Compound, Symmetry, Functional, Remark, Result
cotunnite HfO2, Pnma, r²SCAN, -, cell volume V 118.8 Å³; number of formula units Z 4
hexagonal sodium carbide, "P6̄2m, No. 189", PBEsol, -, cell volume V 193.5 Å³; number of atoms in the cell 12
monoclinic Cs₂CuAgCrTe₄, "Cm, No. 8", HSE06, -, cell volume V 572.0 Å³; number of formula units Z 2
monoclinic AuAlSSe, "Pm, No. 6", vdW-DF-cx, -, cell volume V 181.8 Å³; number of atoms in the cell 8
rhombohedral lanthanum copper sulfide LaCuS₂, "R3̄m, No. 166", r²SCAN, -, "cell volume V (hexagonal axes, Z = 3) 354.2 Å³"
monoclinic sodium cobalt nickel oxide NaCoNi₂O₆, "C2/m, No. 12", r2SCAN+rVV10, -, cell volume V 219.6 Å³; number of formula units Z 2
tetragonal BiCdO₂I, "I4mm, No. 107", r2SCAN+D4, -, cell volume V (Z = 2) 205.4 Å³; volume per atom 20.54 Å³
orthorhombic BaCaLi₂Bi₄ intermetallic, "Imma, No. 74", PBEsol, -, cell volume V (32 atoms) 918.7 Å³; volume per atom 28.71 Å³
K2NiF4-type Ba₂RuO₄, -, SevenNet-0 (machine-learned potential), -, cell volume V 222.7 Å³; number of formula units Z 2; volume per atom 15.91 Å³
monoclinic Cd₂SeS, "Cm, No. 8", PET-OMAD-S (machine-learned potential), -, cell volume V 633.2 Å³; number of atoms in the cell 24
triclinic AgI₈Br, "P1, No. 1", r2SCAN+rVV10, -, cell volume V 379.1 Å³; number of formula units Z 1; volume per atom 37.91 Å³
orthorhombic Fr₂NiPo₂, "Immm, No. 71", r2SCAN+rVV10, -, cell volume V 402.4 Å³; number of atoms in the cell 10
gold, -, EAM (force field), -, cell volume V 67.91 Å³; number of atoms in the cell 4
tetragonal RbAu₃Ga₄ intermetallic, "P4/mmm, No. 123", r2SCAN+rVV10, -, cell volume V 171.6 Å³; number of formula units Z 1; volume per atom 21.45 Å³
cubic calcium silver silicide Ca₂AgSi, "Fm3̄m, No. 225", PBEsol, -, cell volume V (16 atoms) 367.0 Å³; volume per atom 22.93 Å³
B2 NiAl, Pm-3m, r²SCAN, -, cell volume V (2 atoms) 23.43 Å³
trigonal tungsten vanadium nitride WVN, "P3m1, No. 156", HSE06, -, cell volume V (3 atoms) 33.59 Å³; volume per atom 11.20 Å³
orthorhombic BaZnOSe, "Cmcm, No. 63", r2SCAN+rVV10, -, cell volume V 328.6 Å³; number of atoms in the cell 16; volume per atom 20.54 Å³
c-boron nitride, -, r²SCAN, -, cell volume V 47.17 Å³; number of atoms in the cell 8
monoclinic Ge₄Si₅C₃, "Pm, No. 6", PBEsol, -, cell volume V (Z = 1) 190.5 Å³
rhombohedral radium manganese thorium sulfide Ra₃MnThS₆, "R3̄c, No. 167", r2SCAN+rVV10, -, cell volume V (hexagonal axes) 1850 Å³; number of atoms in the cell 66
hexagonal Ti₅W intermetallic, "P6̄2m, No. 189", r²SCAN, -, cell volume V (Z = 1) 101.8 Å³; volume per atom 16.97 Å³
tetragonal zinc cyanamide, "I4̄2d, No. 122", r2SCAN+rVV10, -, cell volume V (Z = 8) 409.9 Å³
cubic CoRhGaAl intermetallic, "F4̄3m, No. 216", r²SCAN, -, cell volume V (16 atoms) 201.9 Å³; volume per atom 12.62 Å³
VMo8Fe, R3m, r²SCAN, -, cell volume V (hexagonal axes) 453.0 Å³; number of atoms in the cell 30; volume per atom 15.10 Å³
cubic lithium bismuth oxide Li₅BiO, "F4̄3m, No. 216", r2SCAN+D4, -, cell volume V 486.6 Å³; number of formula units Z 4
rhombohedral As₁₀Te₃, "R3̄m, No. 166", r2SCAN+rVV10, -, "cell volume V (hexagonal axes, 39 atoms) 939.9 Å³"
hexagonal copper silver antimonide CuAg₆Sb₂, "P6̄2m, No. 189", PBEsol, -, cell volume V (Z = 1) 169.8 Å³
monoclinic rubidium calcium vanadium oxide RbCaVO₄, "P2₁/m, No. 11", r²SCAN, -, cell volume V 244.9 Å³; number of atoms in the cell 14
BaNi2Si, R-3m, r2SCAN+rVV10, -, cell volume V (hexagonal axes) 232.8 Å³; number of atoms in the cell 12; volume per atom 19.40 Å³
orthorhombic TiFe₂Rh₂Pt₃ intermetallic, "Ibam, No. 72", PBE, -, cell volume V 461.8 Å³; number of atoms in the cell 32; volume per atom 14.43 Å³
tetragonal Hf₄WMn₅ intermetallic, "P4/mmm, No. 123", r²SCAN, doubtful, cell volume V (Z = 1) 154.2 Å³